At the HSE level, S incorporated on the O sublattice (site 2 of 2) in a sheet of scandium oxyiodide (1 of 8 replaced) (remark: doubtful) shows an ionization potential of 6.5 eV. At the r²SCAN+rVV10 with HSE06 band edges level, Li on Mg's site in Mg3TeSe2 (space group Cc) (site 4a at 0.03 0.24 0.5) (remark: further charges may be stable) shows an E_ZPL (electron capture, initial charge 0) of 2.14 eV, a lattice reorganization energy λ (e⁻ capture, initial q = 0) of 0.66 eV, a ⟨ħω⟩ (e⁻ capture, initial q = 0) of 24 meV, a lower bound to the Huang-Rhys S factor for electron capture at a centre in charge state 0 of 27.2, a classical electron capture barrier for charge state 0 of 0.84 eV and a luminescence peak if a centre of charge 0 captures an electron radiatively of 1.48 eV. According to r²SCAN+U, Cu3Fe4P6O24 (space group P-1, no. 2) has a NN P–O separation of 1.50 angstrom, a NN Fe–O separation of 1.85 angstrom and a NN Cu–O separation of 1.88 angstrom. At the GGA-PBEsol level, Nb incorporated on the Ge sublattice in chalcopyrite ZGP (1 of 8 replaced) shows a ΔE_sub of 0.9 eV.